{"compound": "La2MgCo2", "space_group": "Immm", "method": "r2SCAN", "ΔE_hull [meV per atom]": 138, "cohesive energy [eV atom⁻¹]": 3.75, "total DOS at the Fermi energy [per eV per atom]": 0.48, "Sommerfeld parameter γ from the bare DOS at EF [mJ/(mol K²)]": 5.65, "D_calc [g/cm³]": 6.08}
{"compound": "Fe2Pt9Au", "space_group": "P4/mmm", "method": "r2SCAN", "ΔE_hull [meV per atom]": 23, "cohesive energy [eV atom⁻¹]": 5.52, "total DOS at the Fermi energy [per eV per atom]": 0.72, "Sommerfeld parameter γ from the bare DOS at EF [mJ/(mol K²)]": 20.3, "D_calc [g/cm³]": 18.97, "formation energy per atom including spin-orbit coupling [eV atom⁻¹]": -0.180}
{"compound": "HfZr4N6", "space_group": "Cmcm", "method": "r2SCAN", "ΔE_hull [meV per atom]": 39, "cohesive energy [eV atom⁻¹]": 7.10, "total DOS at the Fermi energy [per eV per atom]": 0.24, "Sommerfeld parameter γ from the bare DOS at EF [mJ/(mol K²)]": 6.3, "D_calc [g/cm³]": 7.77, "formation energy per atom including spin-orbit coupling [eV atom⁻¹]": -1.838}
{"compound": "Sc6CuIn5", "space_group": "Cmmm", "method": "r2SCAN", "ΔE_hull [meV per atom]": 48, "cohesive energy [eV atom⁻¹]": 3.81, "total DOS at the Fermi energy [per eV per atom]": 0.53, "Sommerfeld parameter γ from the bare DOS at EF [mJ/(mol K²)]": 14.9, "D_calc [g/cm³]": 5.86}